DFT results

Calculations on Mg6Sb3As (R-3m) with MACE-MPA-0 (machine-learned potential) yield a volume of the unit cell (hexagonal axes, 30 atoms) of 850.6 Å³ and a volume per atom of 28.35 Å³.
With r2SCAN meta-GGA, we obtain for Ni27Cu5Ge31B2 (Pm) a unit cell volume (Z = 1) of 869.0 Å³.
Calculations on antifluorite Mg2Si with SevenNet-0+D3(BJ) (machine-learned potential) yield a unit-cell volume of 247.4 Å³ and a number of formula units Z of 4.
Calculations on CrKCsO4 (P21/m) with r2SCAN meta-GGA yield a conventional cell volume of 267.4 Å³ and a number of atoms in the cell of 14.
Calculations on ordered ZnSn0.5Si0.5Sb0.5P1.5 (P1) with r2SCAN meta-GGA yield a volume of the unit cell of 181.1 Å³ and a number of atoms in the cell of 8.
With r2SCAN0, we obtain for monoclinic CrCl3 a unit cell volume (16 atoms) of 377.9 Å³.
With EAM (force field), we obtain for Al5Mo (P6322) a unit cell volume (12 atoms) of 204.5 Å³.
Calculations on Cr2C (Pnma) with r2SCAN meta-GGA yield a cell volume of 120.1 Å³ and a number of formula units Z of 4.
Calculations on Pd2O(SO4) (P-1) with r2SCAN+rVV10 yield a unit cell volume of 193.4 Å³, a number of atoms in the cell of 16 and a volume per atom of 12.09 Å³.
With r2SCAN+rVV10, we obtain for C8H6N2O3 (P21/c) a volume of the unit cell (76 atoms) of 687.8 Å³.
With HSEsol, we obtain for Cu3In2GaSe6 (C2) a cell volume (Z = 4) of 1107 Å³ and a volume per atom of 23.07 Å³.
With HSE06 hybrid DFT, we obtain for LaYO3 (Imma) a unit cell volume of 307.2 Å³ and a number of formula units Z of 4.
With GGA-PBE, we obtain for Hf2Cu2RbCsN4 (I-42m) a unit cell volume of 390.5 Å³ and a number of formula units Z of 2.
With r2SCAN+SOC, we obtain for Cu3Sn (I4/mmm) a unit cell volume of 111.9 Å³ and a number of formula units Z of 2.
With HSE06 hybrid DFT, we obtain for CdCs2F4 (I4/mmm) a conventional cell volume of 302.8 Å³ and a number of formula units Z of 2.
With r2SCAN0, we obtain for Sn2K2S5 (C2/c) a unit cell volume (Z = 4) of 955.8 Å³ and a volume per atom of 26.55 Å³.